First-principles data

When Au2AgBa6 (space group Pnnm) is calculated with r2SCAN meta-GGA, the plasma frequency ωp is 1.68 eV, the rms band velocity at the Fermi level is 2.92 ×10⁵ m/s, the ρ0 × λ is 54.1 ×10⁻¹⁶ Ω m², the ωp,min is 1.48 eV, the maximum Drude plasma frequency is 1.85 eV and the product of bulk resistivity and mean free path (ρ0λ) along the optimal axis is 46.5 ×10⁻¹⁶ Ω m².
We ran r²SCAN+rVV10 on Sn3Sb2Se6 (space group P-3) and found that its plasma frequency ωp is 0.48 eV, its rms band velocity at the Fermi level is 3.12 ×10⁵ m/s, its ρ0 × λ is 852 ×10⁻¹⁶ Ω m², its ωp,min is 0.46 eV, its maximum Drude plasma frequency is 0.51 eV and its product of bulk resistivity and mean free path (ρ0λ) along the optimal axis is 740 ×10⁻¹⁶ Ω m².
When AgCuSc (space group P4/mmm) is calculated with r2SCAN meta-GGA, the plasma frequency ωp is 4.27 eV, the rms band velocity at the Fermi level is 5.72 ×10⁵ m/s, the ρ0 × λ is 16.5 ×10⁻¹⁶ Ω m², the ωp,min is 3.43 eV, the maximum Drude plasma frequency is 4.64 eV and the product of bulk resistivity and mean free path (ρ0λ) along the optimal axis is 14.5 ×10⁻¹⁶ Ω m².
When InAgPdSc (space group F-43m) is calculated with r2SCAN meta-GGA, the plasma frequency ωp is 4.99 eV, the rms band velocity at the Fermi level is 5.78 ×10⁵ m/s and the ρ0 × λ is 11.9 ×10⁻¹⁶ Ω m².